Formula	Functional	Remark	Valence band offset of ZnSiAs2 with respect to Ga2AsP [eV]	Conduction band offset of ZnSiAs2 with respect to Ga2AsP [eV]
tetragonal zinc silicon arsenide (100)/tetragonal Ga2AsP (001) [zincblende (100)] heterojunction, coincidence cell 4	r2SCAN+rVV10	not checked against measurements	0.07	0.01